Computed values

Q: What does r2SCAN+rVV10 give for STe [P1, triclinic]?
A: The stiffness matrix element C44 is 18.5 GPa, the stiffness matrix element C55 is 25.3 GPa, the stiffness matrix element C66 is 9.6 GPa, the stiffness matrix element C14 is 7.0 GPa, the stiffness matrix element C15 is 1.3 GPa and the stiffness matrix element C16 is 1.8 GPa.

Task: estimate the r2SCAN meta-GGA result for Cr3Rh [Pm-3n, cubic].
Answer: absorption cross section per unit volume of a small sphere in water from 400 to 700 nm 9.6 μm²/μm³ and absorption cross section per unit volume of a small sphere in water from 700 to 1350 nm 3.6 μm²/μm³

Task: estimate the r2SCAN meta-GGA result for FrHgLiS2 [I-4m2, tetragonal].
Answer: unit-cell parameter a 4.297 Å, c 14.50 Å, mass density 6.136 g/cm3 and average nearest-neighbor distance 2.815 Å

Task: estimate the r2SCAN meta-GGA result for AlCa3Sn2 [Pnma, orthorhombic].
Answer: volume 29.7 Å³/atom

Task: estimate the r2SCAN shifted to the HSE06 gap result for Na5HfAs3 [P21/c].
Answer: static index of refraction (electronic only) 2.60, electronic part of the relative permittivity (ε_el) 6.75, refractive index at 589 nm 3.26, Δn (long-wavelength limit) 0.039, Δn at 589 nm 0.668 and photon energy hν at the 1 per micron onset of direct absorption 1.77 eV

Task: estimate the r2SCAN meta-GGA result for InS [R3m, rhombohedral].
Answer: powder d_eff 18.3 pm/V, largest second-harmonic generation d coefficient for all-parallel polarisations 26.4 pm/V and Miller δ 0.126 pm/V

Q: What does r2SCAN+rVV10 give for ML MoS2 covered by SrTiO3(110) [Pm-3m] (distorted by relaxation) (remark: an idealized interface; this method failed its lab check)?
A: The ion-clamped inverse interfacial capacitance C_i⁻¹ is 11.0 m²/F and the interface contribution to EOT (frozen ions) is 3.8 Å.

Task: estimate the r2SCAN+rVV10 result for G-phase Ge7Ni16Sc6.
Answer: mass density 7.47 g/cm3, energy above the convex hull of competing phases -27 meV atom⁻¹, E_coh 5.18 eV/atom and D(E_F) 0.65 per eV per atom

Task: estimate the r2SCAN+rVV10 result for melt-quenched amorphous Hf0.49Al0.4Zn0.11Ox (remark: a learned potential made the glass; this method failed its lab check; its conductivities tend to be low).
Answer: κ at 300 K in the Allen-Feldman model 0.857 W/(m·K) and D_th at 300 K 0.333 mm²/s

Q: What does r2SCAN+rVV10 shifted to the HSE06 gap give for C26H38Ge2N4 [P-1, triclinic]?
A: The static index of refraction (electronic only) is 1.80, the electronic part of the relative permittivity (ε_el) is 3.23, the refractive index at 589 nm is 1.88, the Δn (long-wavelength limit) is 0.343, the Δn at 589 nm is 0.451 and the Abbe number V_d is 11.

Task: estimate the DFT (PBEsol) result for KRbS5 [Cm, monoclinic] (at 1.5 GPa).
Answer: frequency of the lowest Γ-point optical mode (negative values denote imaginary frequencies) 53.90 cm⁻¹, mean electronic dielectric constant ε_∞ 4.527 and directionally averaged long-wavelength refractive index 2.128

Task: estimate the r2SCAN meta-GGA result for O4Pa2Te [R-3m, rhombohedral].
Answer: shortest Pa–O distance 2.20 Å and shortest O–Te distance 3.25 Å

Q: What does r2SCAN, of the electrons alone, at long wavelengths give for GeH6Na2O6 [P-3, trigonal]?
A: The linear birefringence is 0.070 and the index of refraction is 1.571.

Task: estimate the r2SCAN meta-GGA result for LiFe5O8 [P4332].
Answer: mass density 4.81 g/cm3, energy above the convex hull of competing phases -24 meV atom⁻¹ and E_coh 5.18 eV/atom
Experiment gives it a density of 4.75 g/cm³ (ordered structure, x-ray).

Task: estimate the r2SCAN meta-GGA result for MgPdSc2 [P4/mmm, tetragonal].
Answer: bulk modulus 69 GPa

Q: What does r2SCAN meta-GGA give for GaPtRhZn [Pmmm, orthorhombic]?
A: The Ga 4s orbital occupancy per atom is 1.2, the E_F-referenced center of mass of the occupied Ga 4s partial DOS is -7.82 eV, the Ga 4p orbital occupancy per atom is 2.3 and the E_F-referenced center of mass of the occupied Ga 4p partial DOS is -4.72 eV.

Q: What does DFT (PBEsol) give for MgSnO3 [R32]?
A: The bulk modulus is 159 GPa.

Task: estimate the r2SCAN+rVV10 result for PtSe2(0001) [P-3m1] covered by Ni2Si(001) [Pnma].
Answer: work of separation 1.23 J m-2, shortest interatomic distance across the interface 2.23 Å and work function difference (film minus the substrate) -0.238 eV

Q: What does PET-MAD, harmonic, on a structure that the potential relaxed and DFT didn't give for InNbO3 [Pca21, orthorhombic]?
A: The wavenumber of the lowest-lying q = 0 optical phonon computed with an ML potential (negative for an unstable mode) is 53 cm⁻¹, the MLIP highest zone-center phonon frequency without the non-analytical correction is 781 cm⁻¹, the lowest cell-doubling zone-boundary phonon frequency (MLIP, imaginary modes shown as negative) is 14 cm⁻¹, the largest imaginary phonon frequency from a machine-learning potential (given as negative, 0 if none) is 0 cm⁻¹, the MLIP maximum phonon frequency is 790 cm⁻¹ and the average phonon frequency from a machine-learning interatomic potential is 300 cm⁻¹.

Q: What does r2SCAN with HSE06 band edges give for antisite beryllium on the silicon sublattice (Be_Si) in Ag2BeSe4Si [I-4, tetragonal] (in the growth that favours it most) (remark: further charges may be stable)?
A: The defect formation energy ΔH_D,q (q = +1, E_F = E_V) is 1.76 eV, the defect formation energy ΔH_D,q (q = 0, E_F = E_V) is 1.68 eV and the defect formation energy ΔH_D,q (q = -2, E_F = E_V) is 2.96 eV.

Task: estimate the r2SCAN+rVV10 result for AgSbSe3Sn [P21/m, monoclinic].
Answer: shear modulus of elasticity 15.2 GPa, E-modulus 38.9 GPa, Poisson ratio (ν) 0.28, mass density 6.26 g/cm3, bulk modulus (K) 22.1 GPa and elastic anisotropy index Aᵁ 3.3

Q: What does r2SCAN + SOC give for negative charge carriers (e⁻) in F13Hf2Na5 [C2/m, monoclinic]?
A: The (PF/τ)_max (300 K) is 7.2 ×10¹⁰ W/(m K² s), the (PF/τ)_max (600 K) is 13 ×10¹⁰ W/(m K² s) and the (PF/τ)_max (900 K) is 16 ×10¹⁰ W/(m K² s).

Task: estimate the r2SCAN+rVV10 with HSE06 band edges result for the BaHBr(001) [P4/nmm]/Lu2O3(100) [Ia-3] heterojunction.
Answer: ΔE_v (film relative to the substrate) 1.13 eV and ΔE_c (film relative to the substrate) -0.505 eV

Task: estimate the r2SCAN+rVV10 with HSE06 band edges result for Li on Cd's site in MgCdSe2 [P3m1].
Answer: ε(1-/0) − E_v 0.42 eV and E_c − ε(1-/0) 1.95 eV